Compound & Space group & Theory & Result \\
\hline
CdHg$_{3}$Se$_{4}$ & P$\bar{4}$3m & PET-MAD-S 1.6 (machine-learned potential) & unit cell volume 236.4 Å³; number of formula units Z 1; volume per atom 29.55 Å³ \\
YCo$_{2}$Ge$_{2}$ & Fmmm & DFT (LDA) & cell volume V (20 atoms) 299.3 Å³ \\
BaSrCd2 & Fm-3m & PET-OMAD-S (machine-learned potential) & volume of the conventional unit cell 537.3 Å³; number of formula units Z 4 \\
ZrSi$_{2}$N$_{4}$ & Pm & GFN1-xTB (tight binding) & conventional cell volume (14 atoms) 181.2 Å³ \\